Computed values

Calculations on orthorhombic Cd$_{2}$F$_{9}$H$_{6}$N$_{3}$Zn$_{4}$ (Cmc2$_{1}$) with derived from HSE06, and from the study of self-trapping (r2SCAN, with the carrier's self-interaction removed), with any spin-orbit correction yield a calculated energy gap, corrected for any spin-orbit coupling, minus the depth of the self-trapped hole (STH) state measured from the VBM of 1.82 eV.
With derived from HSE06, and from the study of self-trapping (r2SCAN+rVV10, with the carrier's self-interaction removed), with any spin-orbit correction, we obtain for monoclinic Cs$_{3}$HS$_{2}$ (P2$_{1}$/c) a calculated energy gap, corrected for any spin-orbit coupling, minus the depth of the self-trapped hole (STH) state measured from the VBM of 1.82 eV.
Calculations on monoclinic Li$_{31}$ZnO(CN$_{2}$)$_{15}$(OH) (Cm) with derived from HSE06, and from the study of self-trapping (r2SCAN+rVV10, with the carrier's self-interaction removed), with any spin-orbit correction yield a calculated energy gap, corrected for any spin-orbit coupling, minus the depth of the self-trapped hole (STH) state measured from the VBM of 2.66 eV.
Calculations on monoclinic N$_{6}$Zn (C2) with derived from HSE06, and from the study of self-trapping (r2SCAN, with the carrier's self-interaction removed), with any spin-orbit correction yield a calculated energy gap, corrected for any spin-orbit coupling, minus the depth of the self-trapped hole (STH) state measured from the VBM of 3.43 eV.
With derived from HSE06, and from the study of self-trapping (r2SCAN+rVV10, with the carrier's self-interaction removed), with any spin-orbit correction, we obtain for tetragonal F$_{23}$InK$_{8}$Mg$_{7}$O (P4mm) a calculated energy gap, corrected for any spin-orbit coupling, minus the depth of the self-trapped hole (STH) state measured from the VBM of 3.11 eV.